First-principles data

V2W (Fmmm) by r²SCAN → density 11.16 g/cm³, energy above competing phases 21 meV/atom, cohesive energy 5.81 eV/atom, states at Fermi level 1.04 per eV per atom
amorphous Si50Sr28Al22 oxynitride with 23% N by r2SCAN+rVV10 (remark: a learned potential made the glass) → density 3.268 g/cm³, Young's modulus 85.071 GPa, mean coordination of the cations 4.831, mean bond length 2.079 Å, formation energy -2.695 eV/atom